DFT results

Compound	Symmetry	Case	Theory	Remark	Result
Ge1 La4 S3	R-3m, #166	-	r²SCAN+rVV10	-	La 5d PDOS at E_F (states/eV/La atom) 0.44; La 4f PDOS at E_F (states/eV/La atom) 0.095; Ge 4s PDOS at E_F (states/eV/Ge atom) 0.001; Ge 4p PDOS at E_F (states/eV/Ge atom) 0.16; S 3p PDOS at E_F (states/eV/S atom) 0.045
Ca2BiO2(AsO4)	Cmc21	-	HSE06	-	theoretical minimum vertical gap between the valence and conduction bands 4.58 eV
Cu2 Ga1 La1 O7 Sr2	Ima2, #46	-	r²SCAN and HSE06	-	elastic stiffness constant C11 190 GPa; elastic stiffness constant C12 84.2 GPa; elastic stiffness constant C13 77.6 GPa; elastic stiffness constant C22 216 GPa; elastic stiffness constant C23 81.2 GPa; elastic stiffness constant C33 237 GPa
As3 Ga4 Sb1	P-43m, #215	point defect V_As, in the growth environment that most promotes this defect	r²SCAN+rVV10 with HSE06 band edges	-	charge-state +3 formation energy (E_F at the VB maximum) 2.79 eV; charge-state +2 formation energy (E_F at the VB maximum) 2.70 eV; charge-state +1 formation energy (E_F at the VB maximum) 1.98 eV; charge-state -1 formation energy (E_F at the VB maximum) 2.34 eV; charge-state -2 formation energy (E_F at the VB maximum) 3.77 eV
CrB-type yttrium monosilicide	Cmcm, #63	-	r²SCAN+D3(BJ)-ATM	-	mean density of states in a window of roughly ±0.2 eV centred on E_F 0.477 states/eV per atom; average band velocity magnitude at E_F 4.757 10⁵ m/s
Zr2ZnN	Cmcm	-	HSE06	-	atomic volume 16 Å3/atom
Al2 Ba3 Ge3	Cmcm, #63	-	r²SCAN+rVV10	-	ΔH_f -0.6 eV/atom
Al2 Ge2 Te7	C2/m, #12	-	PET-OMat-S (machine-learned potential)	-	bulk modulus B_0 20 GPa
Au1 Pt1 Sb2 Sr1	P21/m, #11	-	r²SCAN	-	ε_1 at 633 nm -0.02; Im(ε) at 633 nm 12
Na(110) in contact with BN(0001) (layered boron nitride type)	-	-	r²SCAN+rVV10 with HSE06 band edges	-	electron Schottky barrier 1.83 eV
Os1 Ti5	Cmmm, #65	(100)-oriented surface	r²SCAN	-	work function φ 4.5 eV
PbSnTe2	Pmc21	-	r²SCAN+rVV10	-	magnetic moment per atom 0.0 μB/atom
In3 Ir2	Immm, #71	-	r²SCAN	-	mean Bader basin volume V_Bader of Ir 22.2 Å^3; mean Bader basin volume V_Bader of In 17.0 Å^3
FeNbF6	Fm-3m	+1% biaxial strain in the (001) plane, other dimensions held	r²SCAN	doubtful: the run may have ended in a false, metastable or unconverged electronic or spin state	lowest Γ-point phonon frequency excluding acoustic modes (imaginary reported as negative) -973.6 cm^-1
α-quartz SiO2	P3221	Zr on Si's site next to interstitial Li	HSE06	-	association energy for E_F at the VBM (positive means attraction) 0.13 eV; association energy for E_F at midgap (positive means attraction) 0.13 eV; association energy for neutral pair from neutral constituents (positive means attraction) 1.41 eV
Al6 Os4 Si1 Zn1	C2, #5	-	r²SCAN	-	atomic volume 14 Å3/atom